Calculated properties

Ca₂CuIn₃ intermetallic in No. 8 / r²SCAN / volume of the unit cell 296.4 Å³ / number of formula units Z 2